Computed values

CrCu2ScN in P4/mmm
functional: r2SCAN meta-GGA
remark: doubtful
unit cell volume: 65.55 Å³
number of formula units Z: 1

Pt$_3$ZnO$_7$ in No. 148
functional: r2SCAN meta-GGA
unit cell volume (hexagonal axes, Z = 6): 791.3 Å³
volume per atom: 11.99 Å³

Ni$_2$V$_3$ in No. 15
functional: HSE06 hybrid DFT
unit cell volume (Z = 4): 238.0 Å³

hexagonal NbB$_2$
functional: r2SCAN meta-GGA
unit cell volume: 27.72 Å³
number of atoms in the cell: 3

AlIn$_2$P$_2$As in No. 119
functional: DFT-LDA
unit cell volume (12 atoms): 287.2 Å³

calcite CaCO3 in R-3c
functional: vdW-DF3-opt2
unit cell volume (hexagonal axes, Z = 6): 365.4 Å³
volume per atom: 12.18 Å³

AlCr$_2$VO$_6$ in No. 146
functional: MACE-MPA-0 (machine-learned potential)
remark: not the ground state
unit cell volume (hexagonal axes, 30 atoms): 300.1 Å³

AuY$_4$AsSe$_2$ in No. 65
functional: PET-OMAD-S (machine-learned potential)
unit cell volume (Z = 2): 379.0 Å³
volume per atom: 23.69 Å³

NaPH$_2$S$_4$ in No. 4
functional: r2SCAN meta-GGA
unit cell volume (Z = 4): 662.4 Å³

HfMn$_2$F$_{12}$ in No. 148
functional: r²SCAN+U
unit cell volume (hexagonal axes, Z = 3): 630.0 Å³
volume per atom: 14.00 Å³

Be$_3$CdTe$_4$ in No. 160
functional: DFT (PBEsol)
unit cell volume (hexagonal axes, Z = 3): 594.4 Å³

InAu in No. 11
functional: PET-MAD-S 1.6 (machine-learned potential)
unit cell volume: 170.2 Å³
number of atoms in the cell: 8
volume per atom: 21.28 Å³

Cu$_2$Pt$_3$Co$_3$ in No. 160
functional: MACE-MPA-0 (machine-learned potential)
unit cell volume (hexagonal axes): 321.0 Å³
number of atoms in the cell: 24

AlLaGe in No. 109
functional: r²SCAN+rVV10
unit cell volume: 280.0 Å³
number of formula units Z: 4
volume per atom: 23.33 Å³

GaIn$_3$Ni$_4$Ba$_2$ in No. 115
functional: PET-OMat-S (machine-learned potential)
unit cell volume: 222.2 Å³
number of atoms in the cell: 10

VAgF$_7$ in No. 74
functional: r²SCAN+U
unit cell volume: 563.4 Å³
number of atoms in the cell: 36
volume per atom: 15.65 Å³